First-principles data

1. YAu2GaAl in No. 129: r²SCAN average volume per atom 19.5 Å3/atom
2. RbAg2SbS4 in No. 154: r2SCAN+rVV10 shifted to the HSE06 gap n(0) 2.41, high-frequency dielectric constant 5.79, refractive index at a wavelength of 589 nm 2.69, long-wavelength birefringence 0.023, double refraction for 589 nm light 0.052, photon energy hν at the 1 per micron onset of direct absorption 1.90 eV
3. Hf(BH4)4 in No. 215: r2SCAN+rVV10 shifted to the HSE06 gap n(0) 1.69, high-frequency dielectric constant 2.84, refractive index at a wavelength of 589 nm 1.71, Abbe coefficient 39, photon energy hν at the 1 per micron onset of direct absorption 7.20 eV, computed blueshift of the absorption onset from the bandgap 0.46 eV
4. trigonal CdAs2O6(10-12) covered by bct In(110): r2SCAN+rVV10 (remark: this method failed a lab check: work of separation) ideal work of separation (W_sep) 1.43 J m-2
5. NiRu2Pt2 in I4/mmm: r2SCAN+SOC spin magnetisation 0.21 T
6. Na3Li(SO4)2·6H2O in No. 161: RPBE c33 42.3 GPa, c44 10.5 GPa, c66 10.9 GPa
7. Sr2In2O2Te3 in No. 12: r²SCAN average first-shell bond length around the In site 2.077 Å
8. TiCuZnGe in No. 47: HSE06 computed band gap 0.00 eV
9. Ti3Mn3N in No. 227: r²SCAN DOS at the Fermi level 0.79 per eV per atom
10. laitakarite (Bi4Se2S): r2SCAN+rVV10 DOS near EF (about ±0.2 eV) 0.091 states/eV per atom
11. K5Mn2S6 in No. 15: r2SCAN+rVV10 formation energy from the elements -1.16 eV/atom
12. Mn2Co2Ir2AlSi in No. 115: r²SCAN saturation magnetisation μ_0M_s 1.05 T, electron spin polarisation at εF 79 %
13. half-Heusler ZrNiSn in F-43m: HSE06 high-frequency dielectric constant 18.8, refractive index n 4.34, birefringence 0.000, reflectance R (hν < Eg) 0.391, electronic polarizability 11.7 Å³ per formula unit
14. TiPt3Cu2 in Cmmm: r²SCAN ε2^inter(0.5 eV) 25, ε2^inter(0.75 eV) 23, ε2^inter(1 eV) 39, ε2^inter(1.25 eV) 34, ε2^inter(1.5 eV) 34, ε2^inter(2 eV) 29
15. Ni8Ge in No. 139, Cu-on-Ni substitution (CuNi) (next to 1 Ge and 11 Ni), 1 in 24: r²SCAN substitution energy 0.24 eV
16. ZrTiGe2N5 in No. 12: r²SCAN net magnetization 0.00 μ_B/atom
17. Sc3FeGa3Ge2 in P-62m: SevenNet-l3i5 (machine-learned potential) c44 44.41 GPa, Voigt-Reuss-Hill Poisson ratio ν_VRH 0.342, vL (polycrystal) 4.960 km s⁻¹, shear sound speed (polycrystalline) 2.431 km s⁻¹, Debye characteristic temperature from elastic data 315.5 K
18. La6Ga2Bi in No. 71: r²SCAN average volume per atom 32.6 Å3/atom
19. Ba3Al2O5F2 in No. 139: r²SCAN bulk modulus B 107 GPa
20. CaAu2SiSe4 in No. 23: HSE06 computed band gap 2.26 eV
21. K3SeBrF6 in No. 127: r2SCAN shifted to the HSE06 gap ordinary index no at 589 nm (E ⊥ c) 1.61, refractive index along the c axis at 589 nm 1.63
22. C14H14CdN4O4 in Iba2: r2SCAN+rVV10 hole effective mass along b 1.3 m_0, hole effective mass along [100] 14 m_0, hole eff. mass (c direction) 29 m_0
23. Sn3Ge4C in No. 156: r²SCAN lowest zone-center optical phonon frequency (negative if imaginary) 34.76 1/cm
24. (1 -1 1) C18H20CuN4O6 surface in No. 2, H termination above OH4: r2SCAN+rVV10 on-site magnetic moment μ of the outermost Cu atoms 0.63 μ_B